Simulation summary

HLE16 run on Cd2Ag3CuSi2Te8 (C2, No. 5) finished: mean electron mass = 0.15 electron masses
r2SCAN+rVV10 run on a-Ga0.65Al0.29Sn0.06O1.53 (remark: a learned potential made the glass) finished: harmonic heat capacity (500 K) = 0.647 J/(g K), harmonic heat capacity (600 K) = 0.674 J/(g K)
r2SCAN+rVV10 run on In3Y9N2 (P-3m1, No. 164) (remark: the magnetic order is undecided) finished: net moment = 0.13 μB per atom
r²SCAN run on ScCoNiSi2 (I-4m2) finished: states at the Fermi level = 0.42 per eV per atom
r2SCAN+rVV10 run on Al5Sb3Te3 (Pmm2) finished: nearest neighbours (Al–Te) = 2.56 Å, nearest neighbours (Al–Sb) = 2.65 Å
r2SCAN+rVV10 run on Ca(111) on MoN(0001) (δ-MoN structure) (remark: this method failed its lab check) finished: work of separation = 3.37 J/m², contact angle = 0 degrees
r²SCAN run on Ga2La3Ge2 (C2/m, No. 12) finished: absorption of a small sphere in water (400 to 700 nm) = 15 μm²/μm³, absorption of a small sphere in water (700 to 1350 nm) = 5.7 μm²/μm³
r²SCAN run on Al2CuY8 (C2/m, No. 12) finished: elastic constant (C46) = 3.5 GPa
HSE06 run on Y2MoO4(SeO3)2 (P-1) finished: theoretical band gap = 4.42 eV
r²SCAN run on Dy2B4O9 (P-1) finished: shear modulus = 92.8 GPa, Young's modulus = 235 GPa, Poisson ratio = 0.27, density = 6.21 g/cm³, hydrostatic bulk modulus = 162 GPa, universal anisotropy index = 0.58
r2SCAN+rVV10 run on SrSb3Te6 (P21/m) finished: states at Fermi level with spin-orbit coupling = 0.37 per eV per atom
PET-OMat-S (machine-learned potential) run on ordered Cd0.5Hg0.25Zn0.25S (R3m, No. 160), ε_[1-100] = +1%, uniaxial finished: lowest optical phonon at the zone centre (negative if imaginary) = 27.08 cm⁻¹
rSCAN run on ordered Sc0.5In0.5N (P-4m2, No. 115), ε_[001] = -0.75%, uniaxial finished: theoretical band gap = 1.66 eV
r2SCAN+rVV10 with HSE06 band edges run on ordered Mg0.25Cd0.25Zn0.5Te (I-42m, No. 121), Li_Zn center finished: transition level above valence band (0/-1) = 0.07 eV, transition level below conduction band (0/-1) = 2.17 eV
r2SCAN+rVV10 run on C19H12CoN4O4 (Cc) finished: field gradient Vzz (Co) = -6.80 ×10²¹ V/m², field gradient's asymmetry (Co) = 0.75, quadrupole coupling size (Co) = 69.0 MHz, highest NQR line (Co) = 13.9 MHz
r2SCAN shifted to the HSE06 gap run on AgAsTeO6 (P-31c, No. 163) finished: theoretical onset above band gap = 0.66 eV, onset of direct absorption at 10 per μm = 4.18 eV, direct absorption at 589 nm = 0.00 per μm, efficiency of an ideal solar cell 0.5 μm thick by direct absorption = 5.6 %
r²SCAN run on AlNiMg (Imma, No. 74) finished: states at the Fermi level per eV per atom of its element (Ni 3d) = 0.39, states at the Fermi level per eV per atom of its element (Al 3p) = 0.37
r²SCAN run on ordered Zr0.5Ti0.5N (R-3m, No. 166), (0001) slab, top layer half a layer of Zr, then N finished: tensile surface stress averaged over directions = 2.5 N/m
HSE06 run on V2O5 (Pnma, No. 62), Ti_V center, 4c position, (x, y, z) = (0.07, 0.25, 0.11) finished: transition level above valence band (+3/+2) = 0.96 eV, transition level below conduction band (+3/+2) = 2.60 eV
r2SCAN+rVV10 run on Fm-3m BaO(100) on F-43m GaP(110), fit 2 finished: work of separation = 0.640 J/m², shortest distance across = 1.85 Å, interface dipole = -2.60 eV
r²SCAN run on Rh4IrPt3 (C2/m) finished: interband ε2 (0.5 eV) = 223, interband ε2 (0.75 eV) = 94, interband ε2 (1 eV) = 64, interband ε2 (1.25 eV) = 49, interband ε2 (1.5 eV) = 40, interband ε2 (2 eV) = 26
SCAN run on SnZnBr6 (R-3, No. 148) (remark: doubtful: it includes the strain energy of another functional's geometry) finished: energy of formation = -0.84 eV per atom
r²SCAN run on Ga3InRh (P1, No. 1) finished: unscreened plasma energy of free electrons = 4.00 eV, least unscreened plasma energy over polarisations = 2.79 eV, lowest plasmon = 13.93 eV, plasmonic quality −ε1/ε2 at 633 nm = 0.22, sunlight absorbed by an opaque piece = 37 %, daylight through a 10 nm film = 20 %
r2SCAN+rVV10 run on Pm-3m PrCd (100)/Fm-3m holmium monosulfide (100) junction finished: work of separation = 1.87 J/m², shortest distance across = 2.84 Å, contact potential = 0.45 eV
r2SCAN with HSE06's shift run on a-S0.5As0.33Ag0.17 (remark: a learned potential made the glass; this method failed a lab check: Tauc gap, between like materials) finished: theoretical Tauc gap = 1.461 eV
r²SCAN run on Tm2SiO5 (P21/c), at 300 K finished: lattice thermal conductivity (a) = 2.6 W/(m K), lattice thermal conductivity (b) = 4.3 W/(m K), lattice thermal conductivity (c) = 4.5 W/(m K)
HISS run on RuHfGe (Pnma, No. 62) finished: volume = 16.3 Å³ per atom
r2SCAN+rVV10 run on EuSr2Te3 (P-3m1, No. 164) finished: energy of formation = -2.01 eV per atom
r2SCAN + spin-orbit coupling run on CuMgInTe3 (Cm), electrons (remark: The undoped crystal's own electrons and holes change the coefficient by 10 μV/K or more up to 10¹⁸ per cm³ at 900 K, and the second set's often at heavier doping and lower temperature too. Those values hang on the gap, and on giving electrons and holes the same relaxation time. r2SCAN usually makes a gap too narrow. HSE06 gives these bands a gap of 1.24 eV) finished: highest power factor over relaxation time (300 K) = 5.0 ×10¹⁰ W/(m K² s), highest power factor over relaxation time (600 K) = 16 ×10¹⁰ W/(m K² s), highest power factor over relaxation time (900 K) = 30 ×10¹⁰ W/(m K² s)
r2SCAN with HSE06's shift run on a-Ge0.35Sb0.34Te0.31 (remark: a learned potential made the glass) finished: refractive index at 1550 nm = 5.333
optB88-vdW run on H3PO4 (P21/c, No. 14) finished: energy of formation = -1.57 eV per atom [experiment: formation enthalpy -1279 kJ/mol (298.15 K)]
r2SCAN with HSE06 band edges run on BeSiAsP (Cc, No. 9), Li_Be center, under the most favorable growth conditions for the defect finished: formation energy with Fermi level at valence band top (charge 0) = 1.75 eV, formation energy with Fermi level at valence band top (charge -1) = 1.80 eV